{"formula": "hexagonal tungsten disulfide", "sg": "P63/mmc", "xc": "PBE+D3(BJ)", "cell volume V [Å³]": 104.4, "number of formula units Z": 2}
{"formula": "tetragonal Al2N5Sc3", "sg": "I4/mmm", "xc": "optB86b-vdW", "cell volume [Å³]": 205.9, "number of formula units Z": 2, "volume per atom [Å³]": 10.30}
{"formula": "cubic rubidium hexaiodotellurate", "xc": "r2SCAN+rVV10", "conventional cell volume [Å³]": 1550, "number of formula units Z": 4}
{"formula": "AuCuSb2Se4", "sg": "I-4", "xc": "SCAN+rVV10", "volume of the unit cell [Å³]": 446.9, "number of atoms in the cell": 16}
{"formula": "orthorhombic CdHgSeTe", "sg": "Pmm2", "xc": "PET-MAD-S 1.6 (machine-learned potential)", "volume of the conventional unit cell (4 atoms) [Å³]": 129.1}
{"formula": "Re5Ga4Si6", "sg": "P4/n", "xc": "DFT-r2SCAN", "unit-cell volume [Å³]": 403.8, "number of formula units Z": 2}
{"formula": "orthorhombic N3TaTi2", "sg": "Immm", "xc": "DFT-PBEsol", "unit cell volume (Z = 2) [Å³]": 116.6}
{"formula": "rhombohedral HgV", "sg": "R-3m", "xc": "MACE-MPA-0 (machine-learned potential)", "remark": "not the ground state", "unit cell volume (hexagonal axes, Z = 3) [Å³]": 106.0, "volume per atom [Å³]": 17.66}
{"formula": "Cu7Ni", "sg": "Fm-3m", "xc": "EAM (force field)", "cell volume (32 atoms) [Å³]": 374.9, "volume per atom [Å³]": 11.72}
{"formula": "tetragonal AgCu2Pd", "sg": "P4/mmm", "xc": "DFT (LDA)", "unit cell volume [Å³]": 52.04, "number of formula units Z": 1}
{"formula": "orthorhombic carbon disulfide", "sg": "Pbcn", "xc": "r2SCAN+D3(BJ)", "volume of the unit cell (Z = 4) [Å³]": 316.2}
{"formula": "YHg", "sg": "Pm-3m", "xc": "DFT (LDA)", "volume of the unit cell [Å³]": 47.27, "number of formula units Z": 1, "volume per atom [Å³]": 23.64}
{"formula": "tetragonal F6Mg2Mn", "sg": "P42/mnm", "xc": "r2SCAN+U", "volume of the unit cell [Å³]": 209.0, "number of atoms in the cell": 18}
{"formula": "orthorhombic SiY2", "sg": "Cmcm", "xc": "optB88-vdW", "volume of the conventional unit cell [Å³]": 308.5, "number of atoms in the cell": 12}
{"formula": "IrCuSi2", "sg": "P21/m", "xc": "DFT-r2SCAN", "conventional cell volume (8 atoms) [Å³]": 111.8, "volume per atom [Å³]": 13.98}
{"formula": "A15 trivanadium silicide", "xc": "DFT-r2SCAN", "unit cell volume (8 atoms) [Å³]": 102.7}